DFT results

compound & symmetry & case & theory & remark & result \\
\hline
MnSnSe$_{2}$Cl & C2/m & - & r2SCAN+rVV10 & - & ΔE$_{f}$ -0.85 eV atom⁻¹ \\
Ti$_{3}$AlB & Pm$\bar{3}$m & constrained to the Ti$_{3}$AlC lattice & PBEsol & - & density of electronic states g(E) within roughly 0.2 eV on either side of the Fermi level 0.549 states/eV per atom; unscreened plasma energy averaged over polarisation directions 3.486 eV; ρ × λ (directional average) 14.00 10⁻¹⁶ Ω m² \\
NbVW$_{2}$Ge$_{4}$Si$_{4}$ & Pmmm & superlattice with 1/1 periodicity & PBEsol & - & density of electronic states g(E) within roughly 0.4 eV on either side of the Fermi level 0.320 states/eV per atom \\
dysprosium metaborate & C2 & - & HSE06 & 4f levels left out & calculated minimum direct band gap 6.88 eV \\